Calculated properties

1. Bi2Te3(0001) (R-3m)/SnSb2Te4(0001) (R-3m) interface: r2SCAN+rVV10 ideal work of separation (W_sep) 0.322 J/m2, shortest interfacial contact distance 3.89 Å
2. TiS3(001) (P2_1/m)/InP(110) (F-43m) interface: r2SCAN+rVV10 ideal work of separation (W_sep) 0.288 J/m2, shortest interfacial contact distance 3.33 Å, dipole potential step across the interface -0.0753 eV
3. P-3m1 Sc2C(01-11) on Pmn21 AgCd2GaS4(100): r2SCAN+rVV10 (remark: this method failed a lab check: work of separation) ideal work of separation (W_sep) 2.41 J/m2
4. CaSe(100) (Fm-3m)/Cu2ZnSiTe4(001) (I-42m) interface: r2SCAN+rVV10 ideal work of separation (W_sep) 0.675 J/m2, shortest interfacial contact distance 2.41 Å, dipole potential step across the interface -0.767 eV
5. Ti(10-10) (P6_3/mmc)/CuRhO2(01-12) (R-3m) interface: r2SCAN+rVV10 (remark: this method failed a lab check: work of separation) ideal work of separation (W_sep) 6.19 J/m2
6. NiAl(110) (Pm-3m)/RbBr(100) (Fm-3m) interface: r2SCAN+rVV10 (remark: this method failed a lab check: work of separation) ideal work of separation (W_sep) 0.290 J/m2
7. Rb2SnCl6(111) (Fm-3m)/PbS(111) (Fm-3m) interface: r2SCAN+rVV10 ideal work of separation (W_sep) 0.17 J/m2, shortest interfacial contact distance 3.48 Å, dipole potential step across the interface 0.12 eV
8. Zr3Al3C5(0001) (P6_3/mmc)/AuSn(0001) (P6_3/mmc) interface: r2SCAN+rVV10 ideal work of separation (W_sep) 2.21 J/m2, shortest interfacial contact distance 2.39 Å, V_CPD -1.19 eV
9. Rh2P(110) (Fm-3m)/CaZrO3(100) (Pnma) interface: r2SCAN+rVV10 (remark: this method failed a lab check: work of separation) ideal work of separation (W_sep) 1.37 J/m2
10. Zn(0001)/Y2O3(110) stack: r2SCAN+rVV10 (remark: this method failed a lab check: a work of adhesion's change between two substrates) separation work 1.08 J/m2, work of adhesion (capped at twice the metal surface energy) 1.08 J/m2, contact angle (CA) 30 degrees
11. RhSi(111) (P2_13)/NiBr2(0001) (R-3m) interface: r2SCAN+rVV10 (remark: this method failed a lab check: work of separation) ideal work of separation (W_sep) 1.06 J/m2
12. C2/c Ta2O5(100) on P63/mmc Na3Sb(10-10): r2SCAN+rVV10 ideal work of separation (W_sep) 0.70 J/m2, shortest interfacial contact distance 2.18 Å, dipole potential step across the interface 1.84 eV
13. KCl(100) (Fm-3m)/CdZnTe2(100) (P-4m2) [zincblende (110)] interface, fit 2: r2SCAN+rVV10 ideal work of separation (W_sep) 0.230 J/m2, shortest interfacial contact distance 2.77 Å, dipole potential step across the interface -1.28 eV
14. Cmcm LaRh(001) on Pnma MoO3(100): r2SCAN+rVV10 (remark: this method failed a lab check: work of separation) ideal work of separation (W_sep) 3.12 J/m2
15. Fm-3m RbH(100) on I4/mmm Ca4Bi2O(001): r2SCAN+rVV10 ideal work of separation (W_sep) 0.439 J/m2, shortest interfacial contact distance 2.36 Å, dipole potential step across the interface -2.68 eV
16. P-3m1 La2O3(01-11) on Pnma CaH2(001): r2SCAN+rVV10 ideal work of separation (W_sep) 0.90 J/m2, shortest interfacial contact distance 2.22 Å, dipole potential step across the interface -0.39 eV